Crystal & Symmetry & Functional & Remark & Result \\
\hline
Ni₂TiO₄ (nickel orthotitanate) & Fd-3m, no. 227 & DFT-r2SCAN & the magnetic order is undecided & total spin moment 4.00 μB per formula unit \\
SrTi3Sb4 & Fmmm & DFT-r2SCAN & - & net magnetic moment 0.00 μB per formula unit \\